We ran r2SCAN on monoclinic Pt₆IrMn [C2/m] and found that its field gradient Vzz (Mn) is -0.11 ×10²¹ V/m², its quadrupole coupling size (Mn) is 0.877 MHz and its highest NQR line (Mn) is 0.254 MHz.
We ran r2SCAN+rVV10 on monoclinic Eu₂NaTe₃ [C2/c] and found that its field gradient Vzz (Na) is 0.16 ×10²¹ V/m², its field gradient's asymmetry (Na) is 0.02, its quadrupole coupling size (Na) is 0.408 MHz and its highest NQR line (Na) is 0.204 MHz.
When KAgF4 [I4/mcm] is calculated with r2SCAN, the field gradient Vzz (K) is -0.57 ×10²¹ V/m², the field gradient's asymmetry (K) is 0.00, the quadrupole coupling size (K) is 0.836 MHz, the highest NQR line (K) is 0.418 MHz, the field gradient Vzz (Ag) is -19.4 ×10²¹ V/m² and the field gradient's asymmetry (Ag) is 0.10.
We ran r2SCAN+rVV10 on C7H11KO9S [P-1] and found that its field gradient Vzz (K) is -1.24 ×10²¹ V/m², its field gradient's asymmetry (K) is 0.97, its quadrupole coupling size (K) is 1.81 MHz, its highest NQR line (K) is 1.04 MHz, its field gradient Vzz (S) is -1.93 ×10²¹ V/m² and its field gradient's asymmetry (S) is 0.92.